Calculated properties

Ga2CoIr (P4/mmm)
functional: r2SCAN+rVV10
unit cell volume (Z = 1): 50.59 Å³

MgZn2-type Os2Lu
functional: r2SCAN
unit cell volume: 207.4 Å³
number of atoms in the cell: 12